With HISS, we obtain for rhombohedral CaCd₂ZnSe₄ (R3m) a volume of the unit cell (hexagonal axes) of 684.9 Å³ and a number of formula units Z of 3.

With PBE+D3, we obtain for trigonal ordered Cd₀.₅Zn₀.₅Te (P3m1) a volume of the unit cell (4 atoms) of 127.1 Å³ and a volume per atom of 31.77 Å³.